rhombohedral Ca₅TeS₄(101̄7) surface in R3̄m | r2SCAN+rVV10 | γ_surf: 0.68 J m⁻²
orthorhombic SrSi₂(210) surface in Pnma | DFT-r2SCAN | γ_surf: 0.54 J m⁻²